| formula | space group | theory | remark | result |
|---|---|---|---|---|
| Li5TaO5 | #12 | PET-MAD-S 1.6 (machine-learned potential) | - | conventional cell volume (22 atoms) 213.0 Å³ |
| B4C | #166 | SCAN | - | conventional cell volume (hexagonal axes, Z = 9) 735.3 Å³ |
| CaNi5 | #191 | PBE | - | conventional cell volume 83.13 Å³; number of atoms in the cell 6 |
| La23HfAl72 | P-6m2 | r2SCAN | - | conventional cell volume (96 atoms) 2125 Å³ |
| SrO2 | Immm | r2SCAN | - | conventional cell volume (Z = 2) 91.77 Å³ |
| GaBr2I | P63/mmc | LDA | doubtful: it relaxed to a cell whose proportions differ from the given one's by over 8% | conventional cell volume 278.7 Å³; number of formula units Z 2 |
| Rb2SrCdBi2 | #26 | r2SCAN+rVV10 | - | conventional cell volume (12 atoms) 440.3 Å³ |
| InAlGa2As4 | #8 | HSE06 | - | conventional cell volume 387.8 Å³; number of atoms in the cell 16 |
| SrPb2NpO6 | #146 | r2SCAN+U | - | conventional cell volume (hexagonal axes, Z = 3) 501.3 Å³; volume per atom 16.71 Å³ |
| defect chalcopyrite CdGa2S4 | I-4 | rVV10 | - | conventional cell volume 324.8 Å³; number of formula units Z 2; volume per atom 23.20 Å³ |
| LuNi2Si2 | #139 | SOGGA | - | conventional cell volume 140.0 Å³; number of formula units Z 2; volume per atom 14.00 Å³ |
| C2H8CdN4O8Re2S2 | #2 | r2SCAN+rVV10 | - | conventional cell volume (54 atoms) 657.2 Å³ |
| K2CdF2Cl2 | #123 | rev-vdW-DF2 | - | conventional cell volume 179.6 Å³; number of formula units Z 1; volume per atom 25.65 Å³ |
| C18H18N8Pd | P-1 | r2SCAN+rVV10 | - | conventional cell volume 409.1 Å³; number of formula units Z 1; volume per atom 9.090 Å³ |
| ZrClI3 | #186 | r2SCAN+D3(BJ) | doubtful: two programs disagree under rev-vdW-DF2 | conventional cell volume 445.9 Å³; number of formula units Z 2; volume per atom 44.59 Å³ |
| Sn5Si11 | #6 | r2SCAN | - | conventional cell volume 387.2 Å³; number of formula units Z 1 |
| defect chalcopyrite HgGa2Te4 | - | r2SCAN+rVV10 | - | conventional cell volume (Z = 2) 445.5 Å³; volume per atom 31.82 Å³ |
| Si6CSn2Ge3 | #5 | r2SCAN | - | conventional cell volume 495.7 Å³; number of formula units Z 2 |
| W2Ti2Si3Ge | #25 | vdW-DF | - | conventional cell volume 125.5 Å³; number of formula units Z 1 |
| MnC4N6 | #58 | r2SCAN | - | conventional cell volume 340.3 Å³; number of atoms in the cell 22 |
| Zn2GeSiN4 | #4 | r2SCAN | - | conventional cell volume 172.6 Å³; number of atoms in the cell 16 |
| Cd2FeNiO5 | #46 | PBE+U | - | conventional cell volume (36 atoms) 445.3 Å³ |
| Mg2CdH6 | #225 | r2SCAN | - | conventional cell volume 335.2 Å³; number of formula units Z 4 |
| Co5Ag2Cu | #156 | EAM (force field) | - | conventional cell volume 103.4 Å³; number of atoms in the cell 8 |